DFT results

PET-MAD-S 1.6 (machine-learned potential) gives cubic K<sub>2</sub>HgSe (Fm-3m) a minimum optical phonon frequency ω<sub>min</sub> at the Γ point (imaginary modes negative) of 45.36 1/cm.
r2SCAN+U predicts that FeV2O5 (Cmcm) has an electron effective mass along the b axis of 3.0 m0 and an electron effective mass along [100] of 3.6 m0.
r2SCAN with spin–orbit coupling gives electrons in GaGeF5 (Immm) a thermoelectric power (TEP) at 900 K with doping of 1e+18 per cubic centimetre of -688 μV/K, a thermoelectric power (TEP) at 900 K with doping of 1e+19 per cubic centimetre of -490 μV/K, a thermoelectric power (TEP) at 900 K with doping of 1e+20 per cubic centimetre of -294 μV/K and a thermoelectric power (TEP) at 900 K with doping of 1e+21 per cubic centimetre of -114 μV/K.
r²SCAN gives tetragonal Mg<sub>6</sub>In<sub>2</sub>N (P4/mmm) an avg. Bader vol. (Mg) of 7.5 Å³, an avg. Bader vol. (In) of 52.1 Å³ and an avg. Bader vol. (N) of 22.2 Å³.